Simulation summary

## W11O4N16 (Cm, monoclinic)
hybrid DFT (HSE06) results
B (HSE06): 272 GPa
shear modulus (HSE06): 187 GPa
elastic modulus E at the HSE06 level: 456 GPa
acoustic impedance Z: 79.3 MRayl